First-principles data

| compound | symmetry | method | result |
|---|---|---|---|
| monoclinic CePuBr<sub>6</sub> | C2/m | r²SCAN+rVV10 | CBM effective mass 28.00 m₀ |
| tetragonal LaMgNiSn<sub>2</sub> | P4/nmm | r2SCAN | La-site V<sub>zz</sub> 6.71 ×10²¹ V/m²; EFG asymmetry parameter η at the La site 0.00; La NQCC (absolute value) 33.4 MHz; highest pure quadrupole resonance frequency of lanthanum 7.16 MHz; Mg-site V<sub>zz</sub> -0.60 ×10²¹ V/m²; EFG asymmetry parameter η at the Mg site 0.00 |